Crystal; Symmetry; Method; Result
Sr2NiTiO6; Fm-3m; r2SCAN+U; "mean Bader charge on strontium atoms 1.62 e; mean Bader charge on nickel atoms 1.60 e; mean Bader charge on titanium atoms 2.33 e; mean Bader charge on oxygen atoms -1.20 e"
CuCrSbO6; P42nm, #102; r2SCAN+U; "mean Bader charge on copper atoms 1.51 e; mean Bader charge on chromium atoms 2.14 e; mean Bader charge on antimony atoms 3.10 e; mean Bader charge on oxygen atoms -1.13 e"
Na3HBrCl; P21/m, #11; r2SCAN+rVV10; "mean Bader charge on sodium atoms 0.86 e; mean Bader charge on hydrogen atoms -0.80 e; mean Bader charge on bromine atoms -0.89 e; mean Bader charge on chlorine atoms -0.90 e"
Ca3Sb2; P-3m1; r2SCAN+rVV10; "mean Bader charge on calcium atoms 1.40 e; mean Bader charge on antimony atoms -2.10 e"
CH4O7P2Pu; P-1; r2SCAN+rVV10; "mean Bader charge on plutonium atoms 2.69 e; mean Bader charge on hydrogen atoms 0.36 e; mean Bader charge on carbon atoms -1.36 e; mean Bader charge on phosphorus atoms 3.70 e; mean Bader charge on oxygen atoms -1.45 e"
Sc2ZrRu3; P-3m1, #164; r²SCAN; "mean Bader charge on scandium atoms 1.50 e; mean Bader charge on zirconium atoms 1.48 e; mean Bader charge on ruthenium atoms -1.50 e"
HfZrPd; P4/nmm, #129; r²SCAN; mean Bader charge on palladium atoms -1.52 e
Rh2B; Pnma, #62; r²SCAN; "mean Bader charge on rhodium atoms -0.11 e; mean Bader charge on boron atoms 0.22 e"
La7Sn3; C2/m, #12; r²SCAN; "mean Bader charge on lanthanum atoms 0.78 e; mean Bader charge on tin atoms -1.82 e"
Hf4GeC3; P63/mmc, #194; r²SCAN; "mean Bader charge on hafnium atoms 1.90 e; mean Bader charge on germanium atoms -1.19 e; mean Bader charge on carbon atoms -2.14 e"
CoSb2F8; C2/m, #12; r2SCAN+U+rVV10; "mean Bader charge on cobalt atoms 1.57 e; mean Bader charge on antimony atoms 2.23 e; mean Bader charge on fluorine atoms -0.75 e"
Nb3InB2; P63/mmc; r²SCAN; "mean Bader charge on niobium atoms 1.23 e; mean Bader charge on indium atoms -0.54 e; mean Bader charge on boron atoms -1.58 e"